Simulation summary

* MgBePo₂ (P4̄m2, tetragonal): HSE06 hybrid DFT unit cell volume (4 atoms) 122.0 Å³, volume per atom 30.50 Å³
* CsP₂SeO₈ (C2/m, monoclinic): r2SCAN meta-GGA unit cell volume (24 atoms) 361.4 Å³, volume per atom 15.06 Å³
* BeCu₂GeS₄ (Aem2, orthorhombic): r2SCAN meta-GGA unit cell volume (Z = 4) 550.5 Å³
* PdPtGeSi (P4mm, tetragonal): MACE-MPA-0 (machine-learned potential) unit cell volume (4 atoms) 60.76 Å³, volume per atom 15.19 Å³
* beryllium carbonate (BeCO₃) (Cmc2₁, orthorhombic): r2SCAN meta-GGA unit cell volume (20 atoms) 204.4 Å³, volume per atom 10.22 Å³
* Mg₈Cu₅AuGe₂ (C2/m, monoclinic): BEEF-vdW unit cell volume (Z = 2) 548.4 Å³, volume per atom 17.14 Å³
* Pt₃AuZn₂ (P4/mmm, tetragonal): r2SCAN meta-GGA unit cell volume 89.33 Å³, number of formula units Z 1, volume per atom 14.89 Å³
* KPaF6 (R-3): r2SCAN meta-GGA unit cell volume (hexagonal axes, 24 atoms) 381.8 Å³
* LaAl2Si2 (Fmmm): HSE06 hybrid DFT unit cell volume (20 atoms) 383.3 Å³
* ScBC (P6₃/mmc, hexagonal): r2SCAN+D3(BJ)-ATM unit cell volume 53.16 Å³, number of atoms in the cell 6
* Cs3Li2I5 (Imm2): DFT (PBEsol) unit cell volume 798.4 Å³, number of formula units Z 2
* MgZn₃STe₃ (Pm, monoclinic): HSE06 hybrid DFT unit cell volume 220.6 Å³, number of formula units Z 1
* HfMoRe (Imma, orthorhombic): r2SCAN meta-GGA unit cell volume 210.1 Å³, number of formula units Z 4, volume per atom 17.51 Å³
* Au2In3Sb2 (Fmm2): r2SCAN meta-GGA (remark: doubtful: it relaxed to a cell whose proportions differ from the given one's by over 8%) unit cell volume 673.9 Å³, number of atoms in the cell 28
* InGaP₂ (P3m1, trigonal): r2SCAN+D3(BJ) unit cell volume 90.60 Å³, number of atoms in the cell 4, volume per atom 22.65 Å³
* La₃RuGa (Fmmm, orthorhombic): PET-MAD-S 1.6 (machine-learned potential) unit cell volume 1039 Å³, number of atoms in the cell 40, volume per atom 25.98 Å³